We ran r2SCAN on Hg3Tl2S4 in P-43m and found that its unit cell volume (Z = 1) is 265.9 Å³.

We ran r2SCAN on GaBaH5 in P6_3mc and found that its unit cell volume is 173.2 Å³, its number of atoms in the cell is 14 and its volume per atom is 12.37 Å³.

When Fe5Ti3O12 in P1 is calculated with r2SCAN, the unit cell volume (Z = 1) is 205.0 Å³.

We ran PBEsol on Pb4SSe2Te in P2/m and found that its unit cell volume is 231.9 Å³, its number of atoms in the cell is 8 and its volume per atom is 28.99 Å³.

When Ba2Pd6BP in R-3m is calculated with r2SCAN, the unit cell volume (hexagonal axes, Z = 3) is 569.1 Å³.

When Ta2CaO6 in C2/m is calculated with r2SCAN, the unit cell volume (18 atoms) is 247.5 Å³ and the volume per atom is 13.75 Å³.

When SnTi2 in P6_3/mmc is calculated with PET-MAD-S 1.6 (machine-learned potential), the unit cell volume is 108.9 Å³ and the number of atoms in the cell is 6.

We ran r2SCAN+U on Cu2FeAlO5 in Pna21 and found that its unit cell volume (36 atoms) is 352.1 Å³.

We ran PBEsol on Ca3SeC3 in Cmmm and found that its unit cell volume is 288.4 Å³ and its number of atoms in the cell is 14.

When W2Nb2VCr3C6 in Pm is calculated with r2SCAN, the unit cell volume (14 atoms) is 146.1 Å³ and the volume per atom is 10.43 Å³.

We ran PBE on rutile GeO2 in P42/mnm and found that its unit cell volume is 58.31 Å³ and its number of formula units Z is 2.

When Ce5LiS8 in I-4 is calculated with r2SCAN, the unit cell volume is 641.5 Å³ and the number of atoms in the cell is 28.